According to PW91, ZnPtF$_{6}$ in R$\bar{3}$ has a unit-cell volume (hexagonal axes) of 318.3 Å³, a number of atoms in the cell of 24 and a volume per atom of 13.26 Å³.